Simulation summary

Within r2SCAN, Cd$_{3}$Ni$_{2}$Co in P4/mmm is found to have a minimum optical phonon frequency ω$_{min}$ at the Γ point (imaginary modes negative) of 97.85 cm-1. PuZnKBr$_{6}$ in P$\bar{3}$1c was studied in r2SCAN+U, where its V$_{zz}$(K) equals -0.44 ×10²¹ V/m², its K quadrupolar asymmetry parameter η$_{Q}$ equals 0.14, its unsigned quadrupole coupling constant (QCC) of K equals 0.647 MHz, its K NQR frequency ν$_{NQR}$ (highest line) equals 0.325 MHz, its V$_{zz}$(Zn) equals -0.35 ×10²¹ V/m² and its Zn quadrupolar asymmetry parameter η$_{Q}$ equals 0.52. Al$_{3}$Rh$_{2}$CoZr$_{2}$Hf in Amm2 was studied in r2SCAN, where its bulk modulus equals 157 GPa. Within r2SCAN, Zn$_{2}$Sn$_{3}$Te$_{5}$ in R$\bar{3}$m (at 4 GPa) is found to have a volume per atom of 26.6 Å³ per atom. Measurements on YSi (Cmcm) find a = 4.25, c = 3.83 Å (on the paper's own axes). Within LDA, CrB-type YSi in Cmcm is found to have a lattice parameter along the a axis of 4.202 Å, a b-axis length of 10.373 Å and a lattice parameter c of 3.778 Å. Within r2SCAN+D3(BJ), tetragonal KRbMg₂Sb₂ in #99 is found to have a relative permittivity ε$_{r}$ (electronic contribution, averaged over directions) of 6.540 and a zero-frequency electronic refractive index (directional average) of 2.557. Within r2SCAN, ZnPtIrLa$_{2}$ in P4/nmm is found to have a distance between the nearest platinum and zinc atoms of 2.64 Å and a distance between the nearest lanthanum and iridium atoms of 2.71 Å. Within LDA, InRhZrMg in F$\bar{4}$3m is found to have a formation enthalpy of -0.44 eV atom⁻¹. CuAsTeSe in R3m was studied in r2SCAN+rVV10 shifted to the HSE06 gap, where its static index of refraction (electronic only) equals 4.22, its optical dielectric constant equals 17.8, its refractive index at a wavelength of 589 nm equals 3.34, its optical birefringence (λ → ∞) equals 0.761, its 589 nm birefringence equals 0.779 and its photon energy hν at the 1 per micron onset of direct absorption equals 0.88 eV. Within r2SCAN, Cs2As2TeSSe4 in P1 (remark: doubtful) is found to have a directionally averaged hole effective mass (harmonic mean) of 1.050 m0. Within r2SCAN, SnSiO4 in P312 (-3% biaxial strain in the (0001) plane) is found to have an out-of-plane strain normal to (0001) of 1.332 %. Within r2SCAN, MnMo$_{4}$Ta$_{5}$ in P4/mmm is found to have a total magnetic moment per atom of 0.00 μ_B/atom. The (001) surface of rubidium tetrafluoroaluminate (RbAlF$_{4}$) in P4/mbm (terminated by a half-occupied layer of Rb, with F beneath) was studied in r2SCAN, where its half the trace of the surface stress tensor (tensile positive) equals -0.6 N/m. Within r2SCAN shifted to the HSE06 gap + SOC, Bi$_{2}$Ca$_{2}$O$_{2}$Se$_{3}$ in C2/m is found to have a static index of refraction (electronic only) of 3.36, an optical dielectric constant of 11.3, a refractive index at a wavelength of 589 nm of 4.40, an optical birefringence (λ → ∞) of 1.337, a 589 nm birefringence of 2.532 and a photon energy hν at the 1 per micron onset of direct absorption of 1.08 eV. Within r2SCAN, Sc6NbIn5 in Cmmm is found to have a stiffness coefficient c$_{11}$ of 148 GPa, a stiffness coefficient c$_{12}$ of 23.0 GPa, a stiffness coefficient c$_{13}$ of 70.3 GPa, a stiffness coefficient c$_{22}$ of 150 GPa, a stiffness coefficient c$_{23}$ of 64.6 GPa and a stiffness coefficient c$_{33}$ of 98.1 GPa. Within r2SCAN, Bi$_{2}$GaAu$_{4}$Sb in P2/m is found to have a Sb 5p PDOS per atom integrated over occupied states of 3.4 and a centroid of the occupied Sb 5p PDOS (E$_{F}$ = 0) of -3.65 eV. BiAgPtPd in F$\bar{4}$3m was studied in r2SCAN, where its optical reflectivity R at 450 nm equals 51 %, its optical reflectivity R at 550 nm equals 50 %, its optical reflectivity R at 633 nm equals 43 % and its optical reflectivity R at 650 nm equals 42 %. Within WC, MnCo7 in Fm-3m is found to have a total magnetic moment per atom of 1.70 μ_B/atom. The 99Ru Mössbauer spectrum of V4CrRu3 in Pmmm was studied in r2SCAN, where its mean IS (vs. metallic Ru) equals 0.12 mm/s. Within r2SCAN, CdBaGe in P6$_{3}$/mmc is found to have a Ge 4p PDOS per atom integrated over occupied states of 4.2 and a centroid of the occupied Ge 4p PDOS (E$_{F}$ = 0) of -1.76 eV. Within r2SCAN, NH4Zn4(NH3)(PO4)3 in P-1 is found to have an effective electron mass at 8° to the a direction of 0.48 m0, an effective electron mass at 5° to the b* axis of 0.50 m0 and an electron mass 5° off the c-axis of 0.52 m0. Within BEEF-vdW, S substituting for As in Ca4NAsTe in Cmcm (1 in 4) (remark: doubtful: it includes the strain energy of another functional's geometry) is found to have a substitutional energy of -0.46 eV. Within HSE06, RuPSe in P2$_{1}$/c is found to have a theoretical smallest direct band-gap energy E$_{g}$,dir of 1.49 eV and a bandgap calculated with spin–orbit coupling (SOC) of 0.83 eV. C$_{13}$H$_{7}$Cl$_{3}$O$_{2}$ in P$\bar{1}$ was studied in r2SCAN+rVV10, where its average Bader volume per C atom equals 9.8 Å3, its average Bader volume per H atom equals 6.6 Å3, its average Bader volume per O atom equals 15.5 Å3 and its average Bader volume per Cl atom equals 30.0 Å3.